Computed values

Formula	Space group	Functional	Computed least direct gap [eV]
Ca6 O8 Pu1	Fm-3m	HSE06	3.70